Hf$_{3}$CN$_{2}$ (I4/mmm) by r2SCAN+rVV10 (remark: doubtful: it includes the strain energy of another functional's geometry) → E$_{form}$ -1.83 eV/atom